- CrN (No. 87): SevenNet-l3i5 (machine-learned potential) unit cell volume 196.4 Å³, number of atoms in the cell 16, volume per atom 12.28 Å³
- Ti2Ni2InBi (I-42d): DFT-r2SCAN unit cell volume (Z = 4) 426.8 Å³, volume per atom 17.79 Å³
- Lu₃O₇Ta (No. 20): DFT-PBEsol unit cell volume (Z = 4) 557.8 Å³, volume per atom 12.68 Å³
- Ga₂Pd₂YZn (No. 164): DFT-PBEsol unit cell volume 102.8 Å³, number of formula units Z 1
- N₂Sc₄Te₃ (No. 62): DFT-HSE06 unit cell volume 810.5 Å³, number of formula units Z 4
- AuF (No. 63): DFT-r2SCAN unit cell volume 121.9 Å³, number of formula units Z 4
- CoNi₄RhSi₆ (No. 139): DFT-PBEsol unit cell volume 269.9 Å³, number of atoms in the cell 24
- AlNaO₄Ti (No. 26): r²SCANh unit cell volume 269.1 Å³, number of atoms in the cell 28
- BaIrS2 (Cmcm): DFT-PBEsol unit cell volume (Z = 4) 381.4 Å³
- Br₇Ca₂ISr₂ (No. 8): DFT (LDA) unit cell volume (24 atoms) 781.5 Å³
- CNZr₂ (No. 123): DFT-r2SCAN unit cell volume 50.20 Å³, number of atoms in the cell 4, volume per atom 12.55 Å³
- CoCr₃Na₄O₈ (No. 12): r²SCAN+U unit cell volume (32 atoms) 319.4 Å³